Simulation summary

| Compound | Symmetry | System | Theory | Remark | Result |
|---|---|---|---|---|---|
| promethium terbium indium telluride (PmTbIn2Te4) | P2/m | - | r2SCAN+rVV10 | - | threshold photon energy ħω_ib for interband absorption 1.45 eV; solar absorptance αs (opaque) 63 %; daylight transmittance of a 10 nm film 40 %; width of the photon-energy range with hyperbolic dispersion 0.00 eV; average imaginary part of the interband relative permittivity (800–2500 nm) 0.26 |
| amorphous Sn75Zr11In9Zn5 oxide | - | - | r2SCAN+rVV10 | a learned potential made the glass | ion-clamped dielectric constant 4.27; relative permittivity εr (static) 15.0 |
| MnP4O11 | P21/c | - | r2SCAN+U | - | largest magnetic moment from the spin density integrated over an atomic sphere 4.29 μB; energy of the lowest competing magnetic order relative to the lowest altermagnetic order 0.0 meV per magnetic atom |
| Mg3SeS2 | Immm | N_{S} center | r2SCAN with HSE06 band edges | further charges may be stable | acceptor ionization energy (0/-1) 0.40 eV; (0/-1) CTL below the CBM 2.82 eV |
| CaMg2SbAs | P3m1 | - | r2SCAN and r2SCAN+rVV10 | - | highest polar longitudinal optical phonon frequency 286 cm⁻¹ |
| K3Eu(PO4)2 | P21/m | calculated at 300 K | r2SCAN | - | ω at 50% κph accumulation 52 cm⁻¹; ω at 90% κph accumulation 180 cm⁻¹ |
| Hg5BeSe5Te | Pmm2 | - | PBEsol | - | theoretical band gap Eg 0.0 eV |
| Ra3Sc2S6 | I4/mmm | - | r2SCAN+rVV10 | - | valence-band separation Ev1 − Ev2 0.07 eV |
| BaUP2S8 | P42/mbc | - | r2SCAN+rVV10 | - | electron effective mass along the c axis 11 m_0 |
| defect chalcopyrite CdGa2Se4 | - | - | r2SCAN | - | G-modulus 21 GPa; Young's modulus E 53 GPa |
| LuCu5 | F-43m | - | r2SCAN | - | ε1 at 633 nm -4.8; imaginary part of the relative permittivity at 633 nm 23 |
| YRu3AlSb | P-6m2 | - | HSEsol | - | magnetization M 0.2 μB/atom |
| magnesium chromium oxide (Mg3Cr3O8) | R-3m | - | r2SCAN+U | - | saturation magnetisation μ_0M_s 0.64 T; Fermi-level spin polarization 100 % |
| Mn0.5Sc0.5Ni | Pm-3m | random alloy | r2SCAN | - | average magnitude of the local Mn spin moment (atomic spheres) 3.80 μB; average magnitude of the local Sc spin moment (atomic spheres) 0.08 μB; average magnitude of the local Ni spin moment (atomic spheres) 0.59 μB |
| Mo3Si(100)/Nb3Se4(10-10) | - | - | r2SCAN+rVV10 | - | work of separation 2.23 J/m²; shortest nearest-neighbour distance across the interface 2.57 Å; ΔΦ (Mo3Si relative to Nb3Se4) 0.473 eV |
| In3Ga3AlAs7 | R3m | - | PBEsol | - | frequency of the lowest Γ-point optical mode (negative values denote imaginary frequencies) 27.21 cm⁻¹ |
| InGeSe3 | R-3 | - | vdW-DF3-opt2 | - | theoretical isolated monolayer bandgap 1.24 eV |
| PrBS3 | Pna21 | at 600 K | r2SCAN | - | ω at 50% κph accumulation 41 cm⁻¹; ω at 90% κph accumulation 102 cm⁻¹ |
| BaIn2Te4 | P4/nbm | - | r2SCAN+rVV10 | - | conduction-band effective mass 0.27 m_0 |
| osmium gallium silicide (Os2Ga5Si) | Pc | (111)-oriented surface | r2SCAN | - | surface formation energy 1.1 J/m² |
| Rb3CeP2Se8 | P21/c | - | r2SCAN+rVV10 | - | Se 4p electron count per atom (filled states) 4.6; Se 4p-band center vs. VBM (occupied states) -2.64 eV |
| K2PO2N | Cmcm | - | r2SCAN | - | formation energy from the elements -1.8 eV/atom |
| gallium aluminum antimonide (GaAl2Sb3) | Cc | holes | HSE06 + SOC | - | maximum S²σ/τ at 300 K 5.0 ×10¹⁰ W/(m K² s); maximum S²σ/τ at 600 K 16 ×10¹⁰ W/(m K² s); maximum S²σ/τ at 900 K 32 ×10¹⁰ W/(m K² s) |
| yttrium iron oxide (Y3FeO6) | Cmc21 | calculated at 300 K | r2SCAN+U | - | phononic part of the thermal conductivity 5.3 W/m-K; lattice thermal conductivity without isotope scattering 5.3 W/m-K; lattice thermal conductivity κL for 100 nm grains 3.6 W/m-K; lattice thermal diffusivity 2.2 mm²/s; ρc_v 2.47 MJ/(m³ K); mode-heat-capacity-weighted average anharmonic linewidth as a percentage of frequency 1.9 |